Calculated properties

With PBEsol, harmonic, we obtain for K₂TlAg₃S₃ (space group Cmcm) an upper bound over lower bound of the lowest phononic bandgap from DFT-PBEsol (taken as 1 without a gap) of 1.4, a ZPE (PBEsol) of 23.9 meV atom⁻¹ and a vibrational entropy at 298 K (PBEsol) of 403.2 J/(mol K). Calculations on KTaTe₂ (space group R3m) (element: Te) with r²SCAN+rVV10, harmonic, at constant volume yield a harmonic heat capacity C_V at 298 K (r2SCAN) of 96.4 J/(mol K). Calculations on gallium monophosphide (GaP) (under 2 GPa pressure) with PET-OMAD-S (machine-learned potential) yield an average linear thermal expansion coefficient at 300 K of 4.152 ppm/K, a Gruneisen gamma at 300 K of 0.591, an isobaric heat capacity C_p at T = 300 K of 43.66 J/(mol K) and an entropy (298.15 K) of 53.66 J/(mol K). In experiments on GaP (F-43m) at ambient pressure, the Grüneisen parameter is 0.76 (high-temperature value, thermal expansion) and the heat capacity is 44.4 J/(mol K) (298 K). In experiments on GaP (cubic, F-43m) at ambient pressure, the linear thermal expansion coefficient is 4.65 10⁻⁶/K and the standard entropy is 52.3 J/(mol K) (298 K). With PBEsol, quasi-harmonic to first order, at constant pressure, with the electrons' part, if any, we obtain for Ba₃Mg₃CuHg₂ (space group P6̄2m) an isobaric heat capacity C_p at 300 K (PBEsol) of 232.2 J/(mol K). With PET-OMAD-S (machine-learned potential), we obtain for InGa₂AlP₄ (space group P4̄m2) a softest optical mode frequency at q = 0 (negative if unstable) of 62.49 cm⁻¹, an average linear thermal expansion coefficient at 300 K of 4.413 ppm/K, a Gruneisen gamma at 300 K of 0.589, an isobaric heat capacity C_p at T = 300 K of 175.36 J/(mol K) and an entropy (298.15 K) of 218.08 J/(mol K). With GGA-PBEsol, we obtain for w-BN (space group P63mc) an entropy (298.15 K) of 6.818 J/(mol K). In experiments on BN (α, P63/mmc), the standard entropy is 3.67 cal/(mol K) (298 K). Calculations on TmCuNiMnO₆ (space group R3) with PBEsol, harmonic (remark: relaxed again to a c axis 9% longer than its try's) yield an upper bound over lower bound of the lowest phononic bandgap from DFT-PBEsol (taken as 1 without a gap) of 1.02, a ZPE (PBEsol) of 66.9 meV atom⁻¹ and a vibrational entropy at 298 K (PBEsol) of 192 J/(mol K). Calculations on In₂SeS (space group R3̄m) (temperature: 300) with PET-OMAD, anharmonic (SCPH), at 300 K (on a structure that the potential relaxed and DFT didn't) yield a volume at 300 K from SCPH with a machine-learned potential of 23.69 A^3/atom and a vibrational entropy at 300 K from SCPH with a machine-learning potential of 175.6 J/(mol K).